DFT results

At the HSE06 level, Pb3Bi2Po2S4 in R-3m, No. 166 shows a calculated band gap of 0.7 eV.

According to r2SCAN+rVV10, C14H12O5S in P-1, No. 2 has a volume of 10 Å³ per atom.

According to r²SCAN, AuGeP in R3m, No. 160 has a mean electron mass of 0.18 electron masses.

At the r²SCAN level, TaFe2Pt8 in C2/m shows a mean Bader charge (Ta) of 1.87 e, a mean Bader charge (Fe) of 0.95 e and a mean Bader charge (Pt) of -0.47 e.

According to r²SCAN, Ca2MgSn9 in P4/mmm, No. 123 has an interband ε2 (0.5 eV) of 224, an interband ε2 (0.75 eV) of 177, an interband ε2 (1 eV) of 82, an interband ε2 (1.25 eV) of 53, an interband ε2 (1.5 eV) of 36 and an interband ε2 (2 eV) of 17.

According to r2SCAN+rVV10, La4YAs5 in I4/m, No. 87 has an electrons per atom (filled shells, La 5d) of 1.9, an electrons per atom (filled shells, La 4f) of 0.2, a band centre from the Fermi level (filled shells, La 4f) of -1.22 eV, an electrons per atom (filled shells, Y 4d) of 1.8, an electrons per atom (filled shells, As 4s) of 1.6 and a band centre from the Fermi level (filled shells, As 4s) of -9.66 eV.

According to r2SCAN+rVV10 with HSE06 band edges, a film of P-3m1 NiTe2 (0001) on Cmce Ta3I7 (001) (remark: this method failed a lab check: a barrier's change between two metals on one substrate) has an electron barrier of 0.35 eV and a hole barrier of 0.89 eV.

At the r2SCAN+rVV10 level, C4H8MgN2O8S in P-1 shows an electron density of states mass of 15 m_e, an effective density of conduction states at 300 K of 1.5e+21 per cm³, a distance to the next conduction band of 0.10 eV, a hole mass of 11 m_e, a hole density of states mass of 11 m_e and an effective density of valence states at 300 K of 9.4e+20 per cm³.

According to HSE06 + SOC, an AlAs/AlP heterostructure, (110) orientation, at the in-plane lattice constant of GaAs0.625P0.375 has an electron barrier from the first layer into the second of -0.187 eV, a hole barrier from the first layer into the second of 0.545 eV, a calculated first layer's gap of 1.78 eV and a calculated second layer's gap of 2.14 eV.

According to HSE06, P(N) in In2(CN2)3 in R-3c, No. 167 (remark: further charges may be stable) has a transition level above valence band (+4/+2) of 1.00 eV, a transition level below conduction band (+4/+2) of 2.37 eV, a transition level above valence band (+2/0) of 1.03 eV and a transition level below conduction band (+2/0) of 2.34 eV.

At the PBEsol level, Sc4LiCu2Zn in R-3m, No. 166 shows a volume of 18 Å³ per atom.

According to r2SCAN with HSE06 band edges, Na(i) in HfSiO4 in I4_1/amd, No. 141 (optimal growth conditions for forming the defect) has a formation energy with Fermi level at valence band top (charge +1) of -1.32 eV and a formation energy with Fermi level at valence band top (charge 0) of 5.00 eV.

According to HSEsol, Ti4Zr4BiSb3 in Amm2, No. 38 has a calculated band gap of 0.0 eV.

At the r2SCAN+rVV10 level, CsTlTcCl6 in P-31c shows an electron density of states mass of 8.8 m_e, an effective density of conduction states at 300 K of 6.5e+20 per cm³, a distance to the next conduction band of its spin of 0.00 eV, a hole mass of 13 m_e, a hole density of states mass of 10 m_e and an effective density of valence states at 300 K of 8.2e+20 per cm³.

According to r2SCAN+rVV10, KPbMgCl6 in P-31c, No. 163 has an electron mass (in the ab plane) of 14 m_e.

At the r²SCAN level, Eu2PdSi3 in P6/mmm, No. 191 shows an interband ε2 (0.5 eV) of 44, an interband ε2 (0.75 eV) of 29, an interband ε2 (1 eV) of 16, an interband ε2 (1.25 eV) of 13, an interband ε2 (1.5 eV) of 14 and an interband ε2 (2 eV) of 13.